HfSnS₃Se (Cm) (constrained to the HfPtS₃Se lattice) was studied in HISS, where its computed band gap equals 1.49 eV.
Within r²SCAN, Ca₄Ni₃In₁₆ (P4/mmm) is found to have a permittivity at 633 nm (ε1) of -18 and a permittivity at 633 nm (ε2) of 27.
Within r²SCAN+rVV10, Tl₂YUS₄ (P2/m) is found to have an energy above hull of 33 meV/atom, a cohesive energy of 4.95 eV/atom, a density of 6.79 g/cm³ and a formation energy with spin-orbit coupling of -1.476 eV/atom.
amorphous aluminum yttrium hafnium oxide (Y/(Al+Y+Hf) = 0.37, Hf/(Al+Y+Hf) = 0.15) was studied in r²SCAN (remark: a learned potential made the glass), where its static dielectric constant equals 14.590.